According to r2SCAN meta-GGA, Cu2InRuO6 [P-1] has a bulk modulus of 124 GPa.
According to r2SCAN+rVV10, Mn3AsPo2 [I4/mmm] has a bulk modulus of 23 GPa.
According to r2SCAN meta-GGA, Y2Mg3Ru2 [C2/m] has a bulk modulus of 64 GPa.
According to r2SCAN meta-GGA, Mg4RhPt3 [I4/mmm] has a bulk modulus of 134 GPa.
At the r2SCAN+rVV10 level, LaGaTe2 [P21/m] shows a bulk modulus of 51 GPa.
According to r2SCAN+rVV10, CoTeCl [P21/m] has a bulk modulus of 35 GPa.
At the r2SCAN meta-GGA level, Y2CrZnC [P4/mmm] shows a bulk modulus of 92 GPa.
According to r2SCAN meta-GGA, Sc4Sb3S [Cmmm] has a bulk modulus of 75 GPa.
According to r2SCAN meta-GGA, Sc2HfP2 [P4/mbm] has a bulk modulus of 114 GPa.
At the r2SCAN meta-GGA level, La3Ni4Ge2Si2 [Immm] shows a bulk modulus of 106 GPa.
At the r2SCAN+rVV10 level, Rb4CuAgAs2 [C2/m] shows a bulk modulus of 22 GPa.
At the r2SCAN+rVV10 level, Sn3Te4 [R-3m] shows a bulk modulus of 32 GPa.
At the r2SCAN meta-GGA level, RhPdSi [F-43m] shows a bulk modulus of 203 GPa.
According to r2SCAN+rVV10, EuAt2 [P-3m1] has a bulk modulus of 13 GPa.
According to r2SCAN meta-GGA, Sr3Al2N4 [Pnna] has a bulk modulus of 94 GPa.
According to PET-OMat-S (machine-learned potential), Pt4Mg5Ga [C2/m] has a bulk modulus of 92 GPa.
According to r2SCAN meta-GGA, NaAu3O4 [Pm-3n] has a bulk modulus of 161 GPa.
At the MACE-MPA-0 (machine-learned potential) level, ordered MnCo2Al1.5In1.5 [I4/mmm] shows a bulk modulus of 130 GPa.